{"compound": "BiO(IO3)", "space_group": "Pca21", "method": "HSE06", "calculated band gap of the monolayer [eV]": 3.68}
{"compound": "PuSbOSe2", "space_group": "P4/nmm", "method": "r2SCAN+rVV10", "calculated band gap of the monolayer [eV]": 0.00}
{"compound": "La(H2PO2)3·H2O", "space_group": "P-1", "method": "HSE06", "calculated band gap of the monolayer [eV]": 6.55}
{"compound": "MnPS3 (manganese phosphorus trisulfide)", "space_group": "R-3", "method": "HSE06", "calculated band gap of the monolayer [eV]": 3.12}
{"compound": "Li2Cu2PaTe4", "space_group": "C2/m", "method": "HSE06", "calculated band gap of the monolayer [eV]": 0.73}
{"compound": "AlS (aluminum monosulfide)", "space_group": "P63/mmc", "method": "HSE06", "calculated band gap of the monolayer [eV]": 2.82}
{"compound": "CaCd3Br8", "space_group": "R-3m", "method": "HSE06", "calculated band gap of the monolayer [eV]": 4.63}
{"compound": "Bi2ZnO4", "space_group": "C2/m", "method": "HSE06", "calculated band gap of the monolayer [eV]": 3.54}
{"compound": "BiSeBr (bismuth selenobromide)", "space_group": "P63mc", "method": "r2SCAN+rVV10", "calculated band gap of the monolayer [eV]": 1.93, "calculated Eg,dir (monolayer) [eV]": 2.29, "calculated single-layer band gap including spin-orbit interaction [eV]": 1.20}
{"compound": "MoP2O8", "space_group": "P21212", "method": "HSE06", "calculated band gap of the monolayer [eV]": 5.25}
{"compound": "Ti3SeBr7", "space_group": "P3", "method": "HSE06", "calculated band gap of the monolayer [eV]": 2.35}
{"compound": "YHBrCl", "space_group": "R3m", "method": "r2SCAN+rVV10", "calculated band gap of the monolayer [eV]": 4.66}
{"compound": "Ac2CdBr8", "space_group": "C2/m", "method": "HSE06", "calculated band gap of the monolayer [eV]": 4.45}